Task: estimate the r²SCAN result for cubic silver monoiodide in F-43m (remark: signs depend on the cell's orientation).
Answer: second-harmonic coefficient (d14) 5.67 pm/V

Task: estimate the r2SCAN+U result for trigonal PtCuBa2O6 in P-3m1.
Answer: site moments (Cu) 0.81 μB, site moments (Pt) -0.06 μB and site moments (O) 0.13 μB

Task: estimate the r²SCAN result for ilmenite-type magnesium metagermanate in R-3.
Answer: bulk modulus 191 GPa
Experiment gives it a bulk modulus of 187 GPa (ilmenite, powder, isothermal, K' assumed 4, cubic anvil press XRD).

Task: estimate the r2SCAN+SOC result for holes in B1 calcium monotelluride.
Answer: highest power factor over relaxation time (300 K) 5.0 ×10¹⁰ W/(m K² s), highest power factor over relaxation time (600 K) 13 ×10¹⁰ W/(m K² s) and highest power factor over relaxation time (900 K) 23 ×10¹⁰ W/(m K² s)

Task: estimate the r²SCAN result for orthorhombic SnGaAgSc in Pmmm.
Answer: energy of formation -0.37 eV per atom

Q: What does r2SCAN with HSE06 band edges give for a Se vacancy (V_Se) in monoclinic Al2Cu2TeSe3 in C2 (Wyckoff 4c, x = 0.25, y = 0.26, z = 0.75) (remark: further charges may be stable)?
A: The transition level above valence band (+2/0) is 0.47 eV, the transition level below conduction band (+2/0) is 1.62 eV, the transition level above valence band (0/-1) is 1.43 eV, the transition level below conduction band (0/-1) is 0.66 eV, the transition level above valence band (-1/-2) is 2.00 eV and the transition level below conduction band (-1/-2) is 0.09 eV.

Q: What does r2SCAN+rVV10 with HSE06 band edges give for SrZrO3 (001) (Pnma) on a Rh2S3 (001) (Pbcn) substrate?
A: The valence offset (film less substrate) is -2.41 eV and the conduction offset (film less substrate) is 1.75 eV.

Task: estimate the r²SCAN result for FeCoAs4 in P2/m.
Answer: electrons per atom (filled shells, Fe 3d) 7.0, band centre from the Fermi level (filled shells, Fe 3d) -1.75 eV, electrons per atom (filled shells, Co 3d) 7.9, band centre from the Fermi level (filled shells, Co 3d) -2.30 eV, electrons per atom (filled shells, As 4s) 1.7 and band centre from the Fermi level (filled shells, As 4s) -11.20 eV

Q: What does r²SCAN give for rhombohedral ZnMgO2 (11-20) in R-3m (ZnMgO2 termination above ZnMgO2)?
A: The filled surface states above valence top is 0.66 eV, the empty surface states below conduction bottom is 0.93 eV and the tensile surface stress averaged over directions is 1.7 N/m.

Task: estimate the r²SCAN result for the (010) surface of Ba2Ru7O18 in P-1 (ending in RuO2 over O, from the bulk band edges).
Answer: surface ionization energy 5.79 eV

Task: estimate the r²SCAN result for the (100) surface of ZrRh2Pt in P4/mmm (ending in half a plane of RhPt over ZrRh).
Answer: work function 4.41 eV

Q: What does r²SCAN give for crystalline HfZrN2 in contact with Al2O3 (remark: a learned potential made the glass; this method failed its lab check)?
A: The effective work function is 4.710 eV.

Q: What does r²SCAN give for hexagonal Mo4Zr4GeSiC6 in P-6m2?
A: The calculated band gap is 0.00 eV.

Q: What does r²SCAN give for tetragonal InV2Ti2 in I4/mmm?
A: The largest spin moment within a sphere is 1.55 μB.

Task: estimate the r²SCAN result for monoclinic ZnBa3Si2 in P21/c.
Answer: elastic constant (C44) 9.9 GPa, elastic constant (C55) 10.4 GPa, elastic constant (C66) 13.5 GPa, elastic constant (C15) -1.4 GPa, elastic constant (C25) 2.4 GPa and elastic constant (C35) -1.9 GPa

Task: estimate the r²SCAN result for rhombohedral NaTiSnP3O12 in R3c.
Answer: energy of formation -2.52 eV per atom